{"compound": "F-43m AlSb(110) on Pm-3m Ca3BiN(110)", "method": "r2SCAN+rVV10", "minimum distance across the interface d_min [Å]": 3.00}
{"compound": "NH4CaBr3", "space_group": "Pnma, no. 62", "method": "r2SCAN+rVV10", "volume per atom [Å³ per atom]": 17.9}
{"compound": "IrBr2Cl2", "space_group": "P2/m, no. 10", "method": "r2SCAN+rVV10", "formation enthalpy [eV per atom]": -0.46}
{"compound": "Fe5Ni6Ge", "space_group": "Immm, no. 71", "system": "(123) surface", "method": "DFT-r2SCAN", "remark": "on (123), next to Fe and Ni", "r2SCAN final-state (FS) energy of CH4 split into neighbouring adsorbates [eV]": -0.25}
{"compound": "tetragonal ZnSnP2(100)/tetragonal InGaAs2(001) [zincblende (100)] junction", "method": "r2SCAN+rVV10", "closest atomic contact across the interface [Å]": 2.39}
{"compound": "Rb2Hg(SeO3)2", "space_group": "R-3m, no. 166", "method": "DFT-r2SCAN", "energy above the hull (EAH) [meV atom⁻¹]": 10, "E_coh [eV per atom]": 3.39, "density ρ [g/cm³]": 5.37, "formation enthalpy with spin-orbit coupling [eV per atom]": -1.199}
{"compound": "ZnSn2Se4", "space_group": "C2, no. 5", "method": "r2SCAN+rVV10", "volume per atom [Å³ per atom]": 28.5}
{"compound": "SiGeC2", "space_group": "P3m1, no. 156", "system": "at 4 GPa", "method": "MS0", "effective mass of electrons [m0]": 0.39}